{"formula": "trigonal NaHf6N7 (sodium hafnium nitride)", "sg": "P-3m1", "xc": "r2SCAN+rVV10", "formation energy [eV per atom]": -1.77}
{"formula": "rhombohedral Pt3S8 (platinum sulfide)", "sg": "R-3", "xc": "PBEsol", "formation energy [eV per atom]": -0.22}
{"formula": "orthorhombic Re3Co intermetallic", "sg": "Pmmn", "xc": "r2SCAN", "formation energy [eV per atom]": 0.00}
{"formula": "orthorhombic FeCr2IrO8 (iron chromium iridium oxide)", "sg": "Cmmm", "xc": "r2SCAN+U", "formation energy [eV per atom]": -1.64}
{"formula": "tetragonal TiMo4Ge3 (titanium molybdenum germanide)", "sg": "I4/mmm", "xc": "HSE06", "formation energy [eV per atom]": -0.01}
{"formula": "orthorhombic ScAl2 intermetallic", "sg": "Cmmm", "xc": "r2SCAN", "formation energy [eV per atom]": -0.46, "experimental value": "ScAl2 (Fd-3m): formation enthalpy -0.4892 eV/atom (reaction calorimetry)"}
{"formula": "orthorhombic ZrTi intermetallic", "sg": "Pmma", "xc": "r2SCAN", "formation energy [eV per atom]": 0.05}
{"formula": "rhombohedral La8Bi4SbTe3", "sg": "R-3m", "xc": "r2SCAN+rVV10", "formation energy [eV per atom]": -1.56}